RhInGa2 (space group Cmcm) was studied in r2SCAN, where its cell volume V equals 276.6 Å³, its number of formula units Z equals 4 and its volume per atom equals 17.29 Å³. Within r2SCAN+rVV10, Hg6As2Br2Cl (space group P-1) is found to have a volume of the conventional unit cell (11 atoms) of 299.9 Å³. Ba24GeSi7O40 (space group I-4m2) was studied in r2SCAN0, where its unit-cell volume (144 atoms) equals 2382 Å³. RuCo8 (space group I4/mmm) was studied in SevenNet-l3i5 (machine-learned potential), where its unit cell volume equals 203.1 Å³, its number of atoms in the cell equals 18 and its volume per atom equals 11.28 Å³. ordered GaP0.75Sb0.25 (space group Cm) was studied in PBEsol, where its unit cell volume (16 atoms) equals 352.0 Å³. Rb2In2PbSn (space group P4mm) was studied in PBEsol, where its conventional cell volume (Z = 1) equals 212.8 Å³ and its volume per atom equals 35.46 Å³. LaVO4 (space group Pban) was studied in PBEsol, where its volume of the conventional unit cell (Z = 2) equals 156.9 Å³. Mg7Rh (space group Im-3m) was studied in r2SCAN, where its volume of the unit cell (16 atoms) equals 310.9 Å³ and its volume per atom equals 19.43 Å³.